Simulation summary

Calculations on Fe<sub>2</sub>TeO<sub>6</sub> [P4<sub>2</sub>/mnm, #136] with r2SCAN+U and HSE06 yield a highest infrared-active longitudinal optical mode frequency of 774 cm⁻¹.